formula; space group; functional; remark; result
Ba2FeNbO6; Pmm2; DFT (PBE); not the ground state; "unit cell volume 136.6 Å³; number of formula units Z 1; volume per atom 13.66 Å³"
tetragonal ordered In0.5Al0.5Sb0.25As0.75; P-4m2; r2SCAN+SOC; -; unit-cell volume (8 atoms) 215.8 Å³
orthorhombic uranium tungsten boride UWB4; Cmmm; PET-OMat-S (machine-learned potential); -; "cell volume V 251.5 Å³; number of atoms in the cell 24"
monoclinic ordered Ba0.5Ca0.5Mg2Sb2; P2/m; PBE+D3; -; "unit cell volume (10 atoms) 301.4 Å³; volume per atom 30.14 Å³"
Y5ZnBi2; Pnma; r2SCAN+rVV10; -; "cell volume V (32 atoms) 901.4 Å³; volume per atom 28.17 Å³"
trigonal Zn2Hg2STe3; P3m1; r2SCAN meta-GGA; -; "cell volume V 236.5 Å³; number of formula units Z 1; volume per atom 29.56 Å³"
Ti2PdCu2; Immm; r2SCAN meta-GGA; -; "conventional cell volume (Z = 2) 141.2 Å³; volume per atom 14.12 Å³"
rhombohedral Ni3SeO6; R3; r2SCAN+U; -; "unit cell volume (hexagonal axes) 292.2 Å³; number of formula units Z 3; volume per atom 9.740 Å³"
orthorhombic tungsten molybdenum rhenium carbide W5Mo4Re3C12; Amm2; r2SCAN meta-GGA; -; volume of the conventional unit cell (Z = 2) 492.5 Å³
cubic Ti-Ni-Al compound TiNi2Al; Fm-3m; DFT-LDA; -; "volume of the conventional unit cell (Z = 4) 192.1 Å³; volume per atom 12.01 Å³"
triclinic KTl3Cr2V2Cl10F2; P1; r2SCAN meta-GGA; -; "unit cell volume 985.2 Å³; number of formula units Z 2"
monoclinic rubidium thorium protactinium telluride Rb2ThPaTe4; P2/m; r2SCAN+rVV10; -; "unit cell volume 299.4 Å³; number of atoms in the cell 8"
monoclinic Nb5Se2S2; C2/m; DFT (PBEsol); -; unit cell volume (Z = 2) 314.5 Å³
rhombohedral In-Ga-Zn compound InGa2Zn; R-3m; DFT (PBEsol); -; "cell volume (hexagonal axes) 230.7 Å³; number of atoms in the cell 12; volume per atom 19.23 Å³"
Cd2CoSn; P63/mmc; r2SCAN meta-GGA; -; "unit cell volume 150.5 Å³; number of formula units Z 2"
monoclinic SbNbO4; C2/c; DFT (PBEsol); -; unit cell volume (24 atoms) 303.6 Å³
hexagonal potassium gallium silicide KGaSi; P63/mmc; r2SCAN+D3(BJ); -; "cell volume 159.8 Å³; number of atoms in the cell 6"
Y6Zn3AlGa2; Immm; r2SCAN+D3(BJ)-ATM; -; "volume of the conventional unit cell 539.4 Å³; number of formula units Z 2; volume per atom 22.47 Å³"
tetragonal Rh-Cd-In compound Rh2CdIn; P4/mmm; HSE03; -; "unit-cell volume (Z = 1) 65.27 Å³; volume per atom 16.32 Å³"
tetragonal LaBi2CuO4Br2; I-4m2; HSE06 hybrid DFT; -; unit cell volume (20 atoms) 388.6 Å³
monoclinic copper manganese indium telluride Cu3Mn2In3Te8; C2; r2SCAN meta-GGA; -; "volume of the unit cell 979.8 Å³; number of formula units Z 2; volume per atom 30.62 Å³"
cubic Mg-Pd-Cu-Ga compound MgPdCuGa; F-43m; SG4; -; volume of the conventional unit cell (Z = 4) 228.6 Å³
cubic sodium silver zirconium selenide NaAg3ZrSe4; P-43m; HSE06 hybrid DFT; -; "conventional cell volume 256.4 Å³; number of formula units Z 1"
rhombohedral thallium tin selenide Tl4SnSe8; R3m; DFT (PBEsol); -; "unit cell volume (hexagonal axes) 1119 Å³; number of atoms in the cell 39"
tetragonal Ge5Sn3; P-4m2; DFT (PBEsol); -; "conventional cell volume 217.3 Å³; number of formula units Z 1; volume per atom 27.16 Å³"
monoclinic titanium tantalum carbide TiTa2C2; C2/c; DFT (PBEsol); -; "unit-cell volume (Z = 4) 249.2 Å³; volume per atom 12.46 Å³"
tetragonal Cu3AsTe4; I-42m; optB88-vdW; -; "unit-cell volume (Z = 2) 452.7 Å³; volume per atom 28.30 Å³"
wurtzite aluminium nitride; -; r2SCAN+D4; -; unit-cell volume (4 atoms) 41.28 Å³
Pb5C4Ge; I-4; DFT (PBEsol); -; "cell volume 410.8 Å³; number of atoms in the cell 20; volume per atom 20.54 Å³"
monoclinic barium magnesium oxide Ba2MgO3; C2/c; r2SCAN meta-GGA; -; "unit cell volume (Z = 8) 848.6 Å³; volume per atom 17.68 Å³"
Cs2TlAgBr6; Fm-3m; PBE0; -; "unit cell volume 1412 Å³; number of atoms in the cell 40; volume per atom 35.30 Å³"
tetragonal yttrium scandium aluminum nitride YSc2AlN4; I4/mmm; PET-OMat-S (machine-learned potential); -; "unit cell volume 188.3 Å³; number of formula units Z 2"